Calculated properties

compound, space group, theory, result
KScF₄, C2/m, r²SCAN, electron density of states mass 7.5 m_e; effective density of conduction states at 300 K 5.2e+20 per cm³; distance to the next conduction band 0.25 eV; hole mass 17 m_e; hole density of states mass 20 m_e; effective density of valence states at 300 K 2.2e+21 per cm³
Tl₆OsF₁₂, P1̄, r²SCAN, energy above hull 56 meV/atom; cohesive energy 3.59 eV/atom; density 7.33 g/cm³; formation energy with spin-orbit coupling -1.892 eV/atom